* CsTl2PaI8 (P2/m): r2SCAN+rVV10 formation energy relative to the convex hull 53 meV atom⁻¹, crystal binding energy relative to isolated atoms 3.03 eV/atom, density 5.35 g/cm³, ΔEf with SOC -1.009 eV/atom